- Sr₀.₅Ba₀.₅HfO₃/Pb₀.₅Ca₀.₅SnO₃ heterojunction grown on PrScO₃(001): a dielectric-dependent hybrid+SOC (remark: this method failed a lab check: barrier for electrons) electron barrier from the first layer into the second -1.569 eV
- Al₀.₉₃₇₅In₀.₀₆₂₅As/Ga₀.₄₃₇₅Al₀.₅₆₂₅As heterojunction grown on GaAs(001): HSE06+SOC electron barrier from the first layer into the second 0.215 eV, hole barrier from the first layer into the second -0.182 eV, calculated first layer's gap 1.923 eV, calculated second layer's gap 1.956 eV
- Mg0.1875Zn0.8125Se/Mg0.75Hg0.25S heterojunction grown on Mg0.1875Zn0.8125Se(001): HSE06+SOC electron barrier from the first layer into the second -0.392 eV, hole barrier from the first layer into the second 0.800 eV, calculated first layer's gap 2.486 eV, calculated second layer's gap 2.893 eV
- In0.375Ga0.625As/In0.5625Ga0.4375As on InP(110): HSE06+SOC electron barrier from the first layer into the second 0.003 eV, hole barrier from the first layer into the second 0.030 eV, calculated first layer's gap 0.575 eV, calculated second layer's gap 0.608 eV
- Ga₀.₇₅In₀.₂₅P/Ga₀.₈₇₅In₀.₁₂₅As heterojunction grown on In₀.₁₈₇₅Al₀.₈₁₂₅P(001): HSE06+SOC electron barrier from the first layer into the second -0.381 eV, hole barrier from the first layer into the second -0.632 eV, calculated first layer's gap 2.180 eV, calculated second layer's gap 1.167 eV
- Zn₀.₂₅Cd₀.₅Mg₀.₂₅Te/Zn₀.₃₇₅Hg₀.₆₂₅Te heterojunction grown on Cd₀.₃₇₅Mg₀.₆₂₅Te(110): HSE06+SOC electron barrier from the first layer into the second -0.885 eV, hole barrier from the first layer into the second -0.472 eV, calculated first layer's gap 1.638 eV, calculated second layer's gap 0.281 eV
- InSb0.5As0.5/Ga0.5625In0.4375Sb heterojunction grown on Ga0.5625In0.4375Sb(001): HSE06+SOC electron barrier from the first layer into the second 0.382 eV, hole barrier from the first layer into the second -0.214 eV, calculated first layer's gap 0.068 eV, calculated second layer's gap 0.236 eV
- In₀.₁₈₇₅Ga₀.₈₁₂₅P₀.₂₅Sb₀.₇₅/InP₀.₁₂₅As₀.₈₇₅ heterojunction grown on GaSb(001): HSE06+SOC electron barrier from the first layer into the second -0.570 eV, hole barrier from the first layer into the second 0.496 eV, calculated first layer's gap 0.419 eV, calculated second layer's gap 0.344 eV
- Al0.375In0.625Sb/Ga0.3125In0.6875Sb heterojunction grown on Al0.375In0.625Sb(001): HSE06+SOC electron barrier from the first layer into the second -0.487 eV, hole barrier from the first layer into the second -0.170 eV, calculated first layer's gap 0.759 eV, calculated second layer's gap 0.101 eV
- Ga₀.₅₆₂₅In₀.₄₃₇₅As/In₀.₁₈₇₅Ga₀.₈₁₂₅As₀.₅Sb₀.₅ heterojunction grown on InP(001): HSE06+SOC electron barrier from the first layer into the second 0.381 eV, hole barrier from the first layer into the second -0.419 eV, calculated first layer's gap 0.627 eV, calculated second layer's gap 0.589 eV
- β-Al₀.₂₅In₀.₂₅Ga₁.₅O₃/β-In₀.₅Al₁.₅O₃ heterojunction grown on β-Al₀.₅Ga₁.₅O₃(2̄01): a dielectric-dependent hybrid+SOC electron barrier from the first layer into the second 0.852 eV, calculated first layer's gap 5.12 eV, calculated second layer's gap 6.10 eV
- CaZrO₃/SrZrO₃ heterojunction grown on SrZrO₃(001): a dielectric-dependent hybrid+SOC (remark: this method failed a lab check: barrier for electrons) electron barrier from the first layer into the second -0.154 eV